Q: What does PET-OMat-S (machine-learned potential) give for AgPt5 in C2/m?
A: The unit cell volume (12 atoms) is 190.3 Å³ and the volume per atom is 15.86 Å³.